DFT results

r2SCAN+rVV10 gives ZrTe(11-20) [P-6m2] on a SrIn2O4(100) [Pnma] substrate (remark: this method failed a lab check: work of separation) an interfacial work of separation of 2.17 J m-2. r²SCAN gives α-Li7VN4 (300 K) a phonon thermal conductivity in the a direction inside one 100 nm grain of 4.0 W/m-K, a lattice thermal conductivity along the b axis within a single 100 nm grain of 4.0 W/m-K and a lattice thermal conductivity κ_L of an individual 100 nm crystallite along the c axis of 5.7 W/m-K. r²SCAN gives MgNi4Ga3 in R-3m a shear elastic modulus of 56.3 GPa, a Young's modulus E of 150 GPa, a ν of 0.33, a ρ of 7.93 g/cm^3, a hydrostatic bulk modulus of 149 GPa and a universal elastic anisotropy index of 2.0. r2SCAN+rVV10 predicts that Cmce CoGe2(110) on I-42d ZnSiAs2(101) has a shortest nearest-neighbour distance across the interface of 2.25 angstrom.